| crystal | space group | method | result |
|---|---|---|---|
| SrLu2O4 | Pnma | r2SCAN | cell volume (28 atoms) 389.2 Å³; volume per atom 13.90 Å³ |
| PdPtNi2 | R-3m | PET-OMat-S (machine-learned potential) | cell volume (hexagonal axes, Z = 3) 160.4 Å³ |
| monoclinic K2CoBr4 | P21/m | r2SCAN+U+rVV10 | cell volume (Z = 2) 448.4 Å³; volume per atom 32.03 Å³ |
| cubic Cd3HgTe4 | Pm-3m | WC | cell volume (8 atoms) 215.6 Å³; volume per atom 26.95 Å³ |
| tetragonal La2Pt4GaAl3 | P-4m2 | r2SCAN | cell volume 194.8 Å³; number of formula units Z 1 |
| cubic CuGaAl | F-43m | r2SCAN | cell volume (Z = 4) 187.0 Å³ |
| inverse Heusler Mn2NiGa | F-43m | r2SCAN-L | cell volume (Z = 4) 209.3 Å³ |
| Sr2NbSnO6 | P4/mmm | PBEsol | cell volume (10 atoms) 133.7 Å³; volume per atom 13.37 Å³ |